First-principles data

crystal, space group, method, result
orthorhombic NbRu5, "Cmmm, orthorhombic", SevenNet-l3i5 (machine-learned potential), unit cell volume 176.6 Å³; number of formula units Z 2
B1 CsBr, -, DFT-r2SCAN, volume of the unit cell 391.9 Å³; number of formula units Z 4